Simulation summary

TaVSi(001) slab (space group Pnma), 15.7-Å-thick slab | r2SCAN | surface energy per unit area: 3.02 J/m^2
LiZr3TaN6(103) slab (space group Fdd2) | r2SCAN | surface energy per unit area: 1.18 J/m^2